{"formula": "Ni6Fe5Ge", "sg": "Immm", "xc": "DFT-r2SCAN", "stiffness coefficient c11 [GPa]": 230, "stiffness coefficient c12 [GPa]": 162, "stiffness coefficient c13 [GPa]": 142, "stiffness coefficient c22 [GPa]": 292, "stiffness coefficient c23 [GPa]": 158, "stiffness coefficient c33 [GPa]": 226}